First-principles data

Formula, Space group, Method, Result
BeMgP4Si2, "I-4, #82", r²SCAN, average phonon frequency of the Mg atoms 279 cm⁻¹; average phonon frequency of the Be atoms 439 cm⁻¹; average phonon frequency of the Si atoms 354 cm⁻¹; average phonon frequency of the P atoms 305 cm⁻¹
CuPt-ordered GaAlAs2, R3m, r²SCAN, average phonon frequency of the Ga atoms 174 cm⁻¹; average phonon frequency of the Al atoms 306 cm⁻¹; average phonon frequency of the As atoms 182 cm⁻¹
Ag2GeHgS3Te, "Cm, #8", r2SCAN+rVV10, arithmetic mean of the phonon frequencies 155 cm⁻¹; Debye temperature from the first moment of the phonon density of states 297 K; maximum phonon gap 55 cm⁻¹; ZPE 28.8 meV per atom; specific heat cv at 298 K 0.262 J/g·K
H4Na2Pd, "I4/mmm, #139", r²SCAN, average phonon frequency of the Na atoms 151 cm⁻¹; average phonon frequency of the Pd atoms 118 cm⁻¹; average phonon frequency of the H atoms 1042 cm⁻¹
ordered KI0.5Br0.5, "R-3m, #166", r2SCAN+rVV10, average phonon frequency of the K atoms 109 cm⁻¹; average phonon frequency of the I atoms 59 cm⁻¹; average phonon frequency of the Br atoms 74 cm⁻¹
rhodium(III) phosphate (RhPO4), "Imma, #74", r²SCAN, average phonon frequency of the Rh atoms 258 cm⁻¹; average phonon frequency of the P atoms 621 cm⁻¹; average phonon frequency of the O atoms 544 cm⁻¹
CrO5Se, "P-1, #2", r²SCAN, average phonon frequency of the Cr atoms 314 cm⁻¹; average phonon frequency of the Se atoms 338 cm⁻¹; average phonon frequency of the O atoms 451 cm⁻¹
F3NSr3, "Pm-3m, #221", r²SCAN, average phonon frequency of the Sr atoms 135 cm⁻¹; average phonon frequency of the N atoms 365 cm⁻¹; average phonon frequency of the F atoms 198 cm⁻¹